{"compound": "MgCd3SeTe3", "space_group": "#38", "method": "HSE06", "unit cell volume [Å³]": 532.6, "number of formula units Z": 2}
{"compound": "Ti2In", "space_group": "#63", "method": "PBEsol", "unit cell volume (Z = 4) [Å³]": 214.9, "volume per atom [Å³]": 17.91}
{"compound": "trogtalite (CoSe2)", "method": "BLYP", "unit cell volume [Å³]": 218.8, "number of atoms in the cell": 12, "volume per atom [Å³]": 18.23}
{"compound": "ordered Sc0.625Al0.375N", "space_group": "#156", "method": "r2SCAN", "volume of the conventional unit cell [Å³]": 194.9, "number of atoms in the cell": 16}
{"compound": "TiCoCuNi", "space_group": "#99", "method": "PET-OMat-S (machine-learned potential)", "cell volume [Å³]": 49.17, "number of formula units Z": 1}
{"compound": "MnCo2AuN", "space_group": "P4/mmm", "method": "PBEsol", "unit-cell volume (Z = 1) [Å³]": 55.62}
{"compound": "ScF3", "space_group": "#164", "method": "r2SCAN", "volume of the conventional unit cell [Å³]": 47.80, "number of formula units Z": 1}
{"compound": "RbPtAs", "space_group": "#14", "method": "r2SCAN", "unit-cell volume (12 atoms) [Å³]": 336.7}
{"compound": "W4Pt2C3", "space_group": "#194", "method": "r2SCAN", "cell volume [Å³]": 218.7, "number of atoms in the cell": 18}
{"compound": "Mn3FeCo4Bi2", "space_group": "#139", "method": "r2SCAN", "cell volume [Å³]": 310.0, "number of formula units Z": 2}
{"compound": "Ag6PNbS8", "space_group": "#115", "method": "BEEF-vdW", "cell volume [Å³]": 508.5, "number of atoms in the cell": 16}
{"compound": "Mg3NiRu2Sn3", "space_group": "#189", "method": "r2SCAN", "cell volume V [Å³]": 154.2, "number of atoms in the cell": 9}
{"compound": "MgAuBi", "space_group": "#216", "method": "r2SCAN+rVV10", "unit cell volume (Z = 4) [Å³]": 289.4}
{"compound": "Mo13N24", "space_group": "#187", "method": "r2SCAN", "unit cell volume (37 atoms) [Å³]": 351.9}
{"compound": "AgNiNb2Se6", "space_group": "R3m", "method": "r2SCAN+rVV10", "unit cell volume (hexagonal axes, 30 atoms) [Å³]": 609.6}
{"compound": "Ag2Au2Br3Cl5", "space_group": "#1", "method": "rVV10", "unit-cell volume [Å³]": 309.4, "number of formula units Z": 1}
{"compound": "KNiPt3O8", "space_group": "#166", "method": "r2SCAN+U", "volume of the unit cell (hexagonal axes) [Å³]": 626.7, "number of atoms in the cell": 39}
{"compound": "Ti3InO", "space_group": "#221", "method": "r2SCAN", "unit-cell volume [Å³]": 74.15, "number of atoms in the cell": 5}
{"compound": "Sr4Fe2Al2O11", "space_group": "#65", "method": "r2SCAN+U", "conventional cell volume [Å³]": 437.8, "number of formula units Z": 2}
{"compound": "HfMn2Au", "space_group": "Fm-3m", "method": "r2SCAN", "volume of the conventional unit cell [Å³]": 262.2, "number of atoms in the cell": 16}
{"compound": "RbGaS2", "space_group": "Ama2", "method": "r2SCAN", "conventional cell volume (16 atoms) [Å³]": 512.7}
{"compound": "TiCoGe", "space_group": "#189", "method": "PET-OMat-S (machine-learned potential)", "volume of the unit cell [Å³]": 123.9, "number of atoms in the cell": 9}
{"compound": "Fr6I5Br", "space_group": "#12", "method": "r2SCAN+rVV10", "cell volume [Å³]": 1393, "number of atoms in the cell": 24}
{"compound": "TiTaMo4", "space_group": "#216", "method": "PET-OMAD-S (machine-learned potential)", "cell volume V (24 atoms) [Å³]": 395.4}